DFT results

SiO2 in P6222, hexagonal | Vashishta (force field) | unit cell volume (Z = 3) 120.0 Å³ | volume per atom 13.33 Å³
Zr2Ta2Si3Ge in Pm | GGA-PBE | unit cell volume 138.9 Å³ | number of atoms in the cell 8
CoTi7 in Pm-3, cubic | mBEEF | unit cell volume (Z = 1) 126.0 Å³
InBBi2 in R3m | GGA-PBE | unit cell volume (hexagonal axes) 340.1 Å³ | number of atoms in the cell 12
AlCo4Nb in F-43m, cubic | PET-OMat-S (machine-learned potential) | unit cell volume 292.4 Å³ | number of atoms in the cell 24 | volume per atom 12.19 Å³
GaTi2O in P63/mmc, hexagonal | r2SCAN+D3(BJ) | unit cell volume (8 atoms) 99.96 Å³ | volume per atom 12.49 Å³
AlAuSeS in P-1, triclinic | rMS-RPBEl | unit cell volume (8 atoms) 166.8 Å³
CuLaRbSe3 in Cmcm, orthorhombic | r2SCAN+rVV10 | unit cell volume 701.3 Å³ | number of atoms in the cell 24
Fe2BaO4 in Cmc21, orthorhombic | r²SCAN | unit cell volume 861.8 Å³ | number of atoms in the cell 56
Fe3SrGe2 in P63/mmc, hexagonal | r²SCAN | unit cell volume (12 atoms) 212.6 Å³
VCsP2O7 in P21/c, monoclinic | r2SCAN+U | unit cell volume (Z = 4) 627.9 Å³
Be4CdSSe4 in Imm2, orthorhombic | GGA-PBE | unit cell volume (20 atoms) 376.1 Å³
CeRu4Sb12 in Im-3 | PET-OMat-S (machine-learned potential) | unit cell volume 824.4 Å³ | number of formula units Z 2
MoTiN in Imma, orthorhombic | GGA-PBEsol | unit cell volume 141.2 Å³ | number of atoms in the cell 12
InCuZr in P-62m, hexagonal | r²SCAN | unit cell volume (9 atoms) 165.8 Å³ | volume per atom 18.42 Å³
PdNiF4 in P-421m, tetragonal | r2SCAN+U | unit cell volume 150.6 Å³ | number of formula units Z 2